DFT results

Calculations on In2Al5GaTe4S4 (Cm) with HSE06+D3 yield a conventional cell volume of 874.8 Å³ and a number of formula units Z of 2.

Calculations on NiMo (P4/mmm) with rSCAN yield a cell volume V (2 atoms) of 25.79 Å³.

Calculations on Ba3Zr2SnO9 (P-3m1) with PBEsol yield a conventional cell volume of 215.7 Å³, a number of atoms in the cell of 15 and a volume per atom of 14.38 Å³.

With r2SCAN, we obtain for Zn6S3Se2Te (R3m) a unit-cell volume (hexagonal axes) of 793.4 Å³, a number of atoms in the cell of 36 and a volume per atom of 22.04 Å³.

Calculations on InBr3 (C2/m) with r2SCAN+D3(BJ) yield a volume of the conventional unit cell of 501.4 Å³ and a number of formula units Z of 4.

With PBEsol, we obtain for Y4Se3S2 (C2/m) a unit cell volume of 443.3 Å³ and a number of atoms in the cell of 18.

With r2SCAN+rVV10, we obtain for AgTaWMo (Pm) a volume of the conventional unit cell of 66.25 Å³ and a number of atoms in the cell of 4.

Calculations on YAl3Hf2N4 (Cm) with r2SCAN+D3(BJ) yield a volume of the conventional unit cell (Z = 2) of 255.6 Å³.

Calculations on CeMgSn (Pnma) with r2SCAN yield a unit-cell volume of 331.9 Å³, a number of formula units Z of 4 and a volume per atom of 27.66 Å³.

Calculations on galena (PbS) (Fm-3m) with SCAN+rVV10 yield a unit-cell volume (Z = 4) of 209.1 Å³.

Calculations on SnSi5C6 (Cm) with r2SCAN yield a cell volume V of 268.7 Å³, a number of atoms in the cell of 24 and a volume per atom of 11.19 Å³.

Calculations on MgRuO4F (C2/m) with r2SCAN yield a unit cell volume (Z = 4) of 420.0 Å³.

With PBE, we obtain for hcp Ir (P6_3/mmc) a cell volume (2 atoms) of 29.17 Å³.

With r2SCAN, we obtain for wurtzite GaAs a cell volume V (Z = 2) of 90.98 Å³ and a volume per atom of 22.74 Å³.

Calculations on IrPdCo2Si2 (P4mm) with HSE06 (remark: doubtful) yield a unit-cell volume (6 atoms) of 77.18 Å³ and a volume per atom of 12.86 Å³.

Calculations on Co4Mn9O26 (C2/c) with r2SCAN+U+rVV10 yield a cell volume of 1671 Å³, a number of formula units Z of 4 and a volume per atom of 10.71 Å³.

Calculations on bcc Sn (Im-3m) with r2SCAN yield a unit-cell volume of 53.87 Å³ and a number of atoms in the cell of 2.

With r2SCAN, we obtain for AgRhS2 (P-3m1) a cell volume of 68.82 Å³, a number of formula units Z of 1 and a volume per atom of 17.21 Å³.

Calculations on Au2In2PdSb (R3m) with HSE03 yield a unit cell volume (hexagonal axes) of 409.4 Å³, a number of formula units Z of 3 and a volume per atom of 22.75 Å³.

Calculations on CsHO (Cmc2_1) with HSE06 yield a unit cell volume of 232.3 Å³ and a number of formula units Z of 4.

With PET-OMAD-S (machine-learned potential), we obtain for CsLi3F4 (Pm-3m) a unit-cell volume of 130.5 Å³ and a number of atoms in the cell of 8.

With PBEsol, we obtain for Heusler DyAg2In a unit-cell volume (16 atoms) of 323.4 Å³.

With r2SCAN, we obtain for Sc4V23CuGe24 (C2) a conventional cell volume (Z = 2) of 1566 Å³.

Calculations on InAlSb2 (P-4m2) with SevenNet-0 (machine-learned potential) yield a unit cell volume of 133.3 Å³ and a number of formula units Z of 1.